Sc$_5$Mg$_4$ [I4/mmm, tetragonal] was studied in r²SCAN, where its ω$_p$ equals 2.22 eV, its rms electron group velocity at E$_F$ equals 2.21 ×10⁵ m/s, its interconnect figure of merit ρλ equals 24.6 ×10⁻¹⁶ Ω m², its lowest plasma frequency ω$_p$ equals 2.16 eV, its highest plasma frequency ω$_p$ in any direction equals 2.33 eV and its ρ × λ (best axis) equals 21.0 ×10⁻¹⁶ Ω m².
Ag$_3$Zn$_7$ [C2/m, monoclinic] was studied in r²SCAN, where its ω$_p$ equals 8.69 eV, its rms electron group velocity at E$_F$ equals 13.9 ×10⁵ m/s, its interconnect figure of merit ρλ equals 9.44 ×10⁻¹⁶ Ω m², its lowest plasma frequency ω$_p$ equals 8.31 eV, its highest plasma frequency ω$_p$ in any direction equals 8.91 eV and its ρ × λ (best axis) equals 9.11 ×10⁻¹⁶ Ω m².
La$_2$AuZn$_{16}$ [R3m, rhombohedral] was studied in r²SCAN, where its ω$_p$ equals 3.50 eV, its rms electron group velocity at E$_F$ equals 5.24 ×10⁵ m/s, its interconnect figure of merit ρλ equals 22.9 ×10⁻¹⁶ Ω m², its lowest plasma frequency ω$_p$ equals 3.39 eV, its highest plasma frequency ω$_p$ in any direction equals 3.55 eV and its ρ × λ (best axis) equals 21.7 ×10⁻¹⁶ Ω m².
Y$_4$GeTeS$_2$ [P2/m, monoclinic] was studied in r²SCAN, where its ω$_p$ equals 3.53 eV, its rms electron group velocity at E$_F$ equals 6.15 ×10⁵ m/s, its interconnect figure of merit ρλ equals 25.8 ×10⁻¹⁶ Ω m², its lowest plasma frequency ω$_p$ equals 2.94 eV, its highest plasma frequency ω$_p$ in any direction equals 4.11 eV and its ρ × λ (best axis) equals 20.0 ×10⁻¹⁶ Ω m².
Within r²SCAN, Y$_5$Pb$_3$ [P6$_3$/mcm, hexagonal] is found to have an ω$_p$ of 1.57 eV, an rms electron group velocity at E$_F$ of 2.36 ×10⁵ m/s, an interconnect figure of merit ρλ of 50.7 ×10⁻¹⁶ Ω m², a lowest plasma frequency ω$_p$ of 1.45 eV, a highest plasma frequency ω$_p$ in any direction of 1.79 eV and a ρ × λ (best axis) of 37.6 ×10⁻¹⁶ Ω m².
Within r²SCAN, MnRu$_5$Ga$_6$ [Immm, orthorhombic] is found to have an ω$_p$ of 3.08 eV, an rms electron group velocity at E$_F$ of 4.30 ×10⁵ m/s, an interconnect figure of merit ρλ of 24.2 ×10⁻¹⁶ Ω m², a lowest plasma frequency ω$_p$ of 2.65 eV, a highest plasma frequency ω$_p$ in any direction of 3.40 eV and a ρ × λ (best axis) of 20.7 ×10⁻¹⁶ Ω m².
Within r²SCAN, Ga2TiHf [I4_1md] is found to have an ω$_p$ of 1.56 eV, an rms electron group velocity at E$_F$ of 2.24 ×10⁵ m/s, an interconnect figure of merit ρλ of 49.2 ×10⁻¹⁶ Ω m², a lowest plasma frequency ω$_p$ of 1.54 eV, a highest plasma frequency ω$_p$ in any direction of 1.60 eV and a ρ × λ (best axis) of 46.6 ×10⁻¹⁶ Ω m².
Within r²SCAN, Ba$_2$Au$_5$Ga [I4mm, tetragonal] is found to have an ω$_p$ of 4.16 eV, an rms electron group velocity at E$_F$ of 7.09 ×10⁵ m/s, an interconnect figure of merit ρλ of 21.2 ×10⁻¹⁶ Ω m², a lowest plasma frequency ω$_p$ of 2.85 eV, a highest plasma frequency ω$_p$ in any direction of 4.68 eV and a ρ × λ (best axis) of 17.4 ×10⁻¹⁶ Ω m².